Computed values

Compound & Space group & Case & Method & Result \\
\hline
PtCaN & P4/mmm, no. 123 & wavelength: 633, thickness: 10 & DFT (PBEsol) & reflectance contrast between polarisations at 633 nm 57 points \\
ZrMgS2 & P4/mmm, no. 123 & wavelength: 633, thickness: 10 & DFT (PBEsol) & reflectance contrast between polarisations at 633 nm 4 points; average 400–700 nm optical absorption per particle volume for a small spherical nanoparticle in water 40.6 μm² per μm³; average 700–1350 nm optical absorption per particle volume for a small spherical nanoparticle in water 9.3 μm² per μm³; average interband ε_2 from 800 to 2500 nm 4.5 \\